First-principles data

Within HSE, N(S) (next to 1 Cu, 1 Mn and 2 Zr) in copper manganese zirconium sulfide (CuMnZrS4) in Imma, #74 (1 out of 16) is found to have a DOS near EF (about ±0.4 eV) of 0.159 states/eV per atom, a near-EF spin polarization of 96.86 %, a net spin magnetic moment per cell of 15 μ_B and a maximum local spin moment of 4.050 μ_B.